Computed values

r2SCAN predicts that monoclinic Ba₂Au₂Sn [C2/c] has an unscreened plasma frequency of 1.79 eV, an RMS Fermi velocity of 4.28 ×10⁵ m/s, a ρλ of 72.0 ×10⁻¹⁶ Ω m², a min. plasma freq. of 1.24 eV, a maximum plasma energy ħω_p of 2.50 eV and a ρλ product along the best axis of 38.9 ×10⁻¹⁶ Ω m².
HSE12 gives cubic CaFeO₃ a volume of 10.7 A^3/atom.
r²SCAN+rVV10 predicts that tetragonal ZrInSb [P4/nmm] has an E_form of -0.50 eV atom⁻¹.
HSE06 predicts that LaLu2In [P4/mmm] has a DOS within ~0.2 eV of EF of 0.770 states/eV per atom and a mean Fermi velocity ⟨vF⟩ of 3.403 10⁵ m/s.
r2SCAN predicts that tetragonal Sc₂ZrAgO [P4/mmm] has a Zr NQCC (absolute value) of 7.72 MHz, a highest pure quadrupole resonance frequency of zirconium of 2.32 MHz, an EFG Vzz (Ag) of 3.50 ×10²¹ V/m², a η of the EFG at Ag of 0.00, an EFG Vzz (O) of 0.18 ×10²¹ V/m² and a η of the EFG at O of 0.00.
r²SCAN+rVV10 with HSE06 band edges predicts that a Li interstitial (Liᵢ) in triclinic Bi₂S₆O₂₁ [P1̄] (in the growth that favours it most) has an energy of formation for net charge +1 with the electron chemical potential at the VBM of -2.24 eV and an energy of formation for net charge 0 with the electron chemical potential at the VBM of 2.56 eV.
r²SCAN+rVV10 gives monoclinic C₅H₁₄AsNO₄ [P2₁] an As 4p orbital occupancy per atom of 1.2, a band center ε_4p − E_VBM of occupied As states of -4.33 eV, an O 2p orbital occupancy per atom of 5.0, a band center ε_2p − E_VBM of occupied O states of -2.12 eV, a N 2p orbital occupancy per atom of 3.7 and a band center ε_2p − E_VBM of occupied N states of -5.97 eV.
As measured, CuNb2O6 (phase not stated) has a density of 5.6 g/cm³. r2SCAN gives CuNb2O6 [Pbcn] a density ρ of 5.64 g cm⁻³, a decomposition energy ΔEd (compound minus competing phases) of 6 meV per atom and an E_coh of 6.17 eV atom⁻¹.
PBEsol gives orthorhombic TaNb₂Sb₃ [Imm2] (at 3 GPa) a calculated band-gap energy of 0.00 eV.
r²SCAN+rVV10 with HSE06 band edges predicts that a F-on-O antisite defect (F_O) in triclinic SbOF₃ [P1̄] (site 2i at 0.03 0.77 0.68) has a ZPL position for hole capture by a center of charge -1 of 3.27 eV, a relaxation energy for hole capture in charge state -1 of 1.37 eV, an average phonon energy ⟨ħω⟩ for hole trapping at a defect of charge -1 of 42 meV, a ΔEb (classical, nonradiative hole capture, q = -1) of 0.66 eV, an Eem (radiative h⁺ capture, initial charge -1) of 1.90 eV and a spectral width of the emission at T = 300 K (h⁺ capture, initial q = -1) of 0.69 eV.
r²SCAN+rVV10 gives Ce(001) on top of WB(110) a work of separation W_sep of 3.12 J/m2, a work of adhesion (capped at twice the metal surface energy) of 2.92 J/m2, a contact angle θ of 0 deg and a vertical distance across the interface of 2.13 Å.
SevenNet-0 (machine-learned potential) predicts that hexagonal RbTlSc₂Se₄ [P6̄m2] (remark: without LO-TO splitting) has a maximum zone-center phonon frequency (no LO-TO splitting) of 244 1/cm.
r2SCAN gives orthorhombic Y₂PdPt₅ [Pbam] a real part of the relative permittivity at 633 nm of 17 and an imaginary permittivity ε″ at 633 nm of 22.
r²SCAN with spin–orbit coupling predicts that monoclinic FrGaH₃ [C2/m] has a VB spin splitting of 0.00 meV, a k-linear spin-splitting coefficient of the valence band of 0.00 eV Å, a SOC-induced conduction-band spin splitting of 0.00 meV and a CB spin-splitting coefficient α of 0.00 eV Å.
vdW-DF3-opt2 gives tetragonal Sc₂RuNi [P4/mmm] (at 10 GPa) a DOS within ~0.2 eV of EF of 0.408 states/eV per atom.
r2SCAN gives monoclinic Ca₂RhNbO₆ [P2₁/c] an effective mass of electrons of 0.63 mₑ.
r²SCAN+rVV10 predicts that monoclinic ordered Sr₀.₅Ca₀.₅I₂ [P2/m] has a conduction-band mass along the layers of 0.56 mₑ, an electron DOS effective mass of 0.90 mₑ, an effective density of states for electrons at T = 300 K of 2.1e+19 per cm³, an energy difference between the first and second conduction bands of 0.14 eV, a valence-band hole effective mass of 0.91 mₑ and an in-plane hole effective mass of 1.9 mₑ.
r2SCAN gives RuCuZn6 [Cmmm] a shortest Cu–Zn distance of 2.47 Å, a shortest Zn–Zn bond length of 2.56 Å and a shortest Ru–Zn distance of 2.62 Å.
r²SCAN+rVV10 gives tetragonal Sn₅Sb₄Se [I4/mmm] a bulk modulus of 60 GPa.
r²SCAN+rVV10 on a learned potential's paths predicts that O migration by the interstitial mechanism in antiperovskite Sr3SnO [Pm-3m] (path: the easiest) has a migration barrier of 0.32 eV.
r²SCAN with HSE06 band edges predicts that a Sr substitutional on Ag (Sr_Ag) in monoclinic Ag₂MgSiSe₃S [Cm] (in the growth that favours it most) has an E_form (EF at midgap) of 1.52 eV.
r²SCAN+rVV10 with HSE06 band edges predicts that a rhombohedral InGaZnO₄(112̄0)/trirutile MgSb₂O₆(101) heterostructure has a valence band discontinuity ΔEv (positive if higher in the film) of 0.821 eV and a conduction band discontinuity ΔEc (positive if higher in the film) of 0.535 eV.
r²SCAN shifted to the HSE06 gap gives Ag2InGaS4 [I-4] an ordinary refractive index at 589 nm of 2.77 and an index of refraction for c-polarized light (589 nm) of 2.65.
r²SCAN+rVV10 gives trigonal LiBaScBr₆ [P3̄1c] an in-plane electron effective mass m*ab of 16 mₑ and an effective mass of electrons along the crystallographic c axis of 12 mₑ.